Calculated properties

TaVAl₆ in Cmmm by DFT-r2SCAN => formation energy -0.34 eV per atom
CeNb₃O₉ in Pmmm by DFT-r2SCAN => formation energy -3.10 eV per atom
LiMn2H4 in Fd-3m by DFT-r2SCAN => formation energy -0.13 eV per atom
CuGaI₄ in I4̄ by HSE06+D3 => formation energy -0.48 eV per atom
CaZn₂Sb₂ in P3̄m1 by PET-OMAD-S (machine-learned potential) => formation energy -0.44 eV per atom
Sr₂Be(CN)₂ in I4/mmm by DFT-r2SCAN => formation energy -0.45 eV per atom
CsMn4AsTe3 in Cmcm by r²SCAN+rVV10 => formation energy -0.69 eV per atom
EuBe2(BO3)2 in P-1 by DFT-r2SCAN => formation energy -2.88 eV per atom
ZrMoNb₂N₄ in P6̄m2 by DFT-PBEsol => formation energy -1.18 eV per atom
dimanganese boride in I4/mcm by DFT-r2SCAN (remark: doubtful: it includes the strain energy of another functional's geometry) => formation energy -0.13 eV per atom; vs expt.: formation enthalpy = -91.6 kJ/mol, or -0.316 eV/atom (tetragonal, 298 K)
MgSiO₂(OH)₂ in Pm by DFT-r2SCAN => formation energy -2.19 eV per atom
Cs₂HgTe₂ in C2/m by DFT-PBE => formation energy -0.80 eV per atom
NbRuRhAl in P4mm by DFT-PBEsol => formation energy -0.62 eV per atom
copper diphosphide in Pa3̄ by DFT-r2SCAN => formation energy 0.09 eV per atom; vs expt.: CuP2 (P21/c): formation enthalpy = -29 kcal/mol, or -0.419 eV/atom (298 K)
HfMo₃N₄ in P6̄m2 by DFT-PBEsol => formation energy -0.67 eV per atom
scandium carbodiimide in C2/m by r²SCAN+D4 => formation energy -0.89 eV per atom
TiVAs in I4/mmm by DFT-r2SCAN => formation energy -0.86 eV per atom
Rh₈Cu₃Ga₅ in Pm3̄m by DFT-r2SCAN => formation energy -0.51 eV per atom
La3GaN in Imma by DFT-r2SCAN => formation energy -0.95 eV per atom
Be2SiC2 in P-4m2 by DFT-r2SCAN => formation energy -0.19 eV per atom
Ra2LaSbO6 in Fm-3m by DFT-r2SCAN => formation energy -2.81 eV per atom
SrAuGeH in P3m1 by DFT-r2SCAN => formation energy -0.59 eV per atom
SrGaSn in P3m1 by DFT-r2SCAN => formation energy -0.60 eV per atom
TaRuGe in F4̄3m by DFT-r2SCAN => formation energy -0.24 eV per atom
alpha-thorium disilicide by DFT-r2SCAN => formation energy -0.61 eV per atom; vs expt.: formation enthalpy = -42 kcal/mol (Cc (tetragonal, α), 298 K)
BeWN₂ in R3m by DFT-r2SCAN => formation energy -0.91 eV per atom
Heusler MgPd₂In by DFT-PBEsol => formation energy -0.68 eV per atom
calcium metatantalate in P3̄1m by PBE0 => formation energy -3.11 eV per atom
ScV₂B₄C in P6₃/mmc, non-spin-polarized by DFT-r2SCAN => formation energy -0.77 eV per atom
europium(III) vanadate in I4₁/amd by r²SCAN+rVV10 => formation energy -3.03 eV per atom
KNdSiS₄ in P2₁ by DFT-r2SCAN => formation energy -1.66 eV per atom
LBO in Pna2₁ by DFT-HSE06 => formation energy -2.48 eV per atom; vs expt.: LiB3O5 (orthorhombic, Pna21): formation enthalpy = -2335.9 kJ/mol (298 K)